DFT results

Calculations on Gd3BiMnTi3O14 (space group No. 166) with HSE06, on the structure from r2SCAN, of the electrons alone, at long wavelengths yield a Δn (HSE06) of 0.023 and a HSE06 refractive index of 2.386.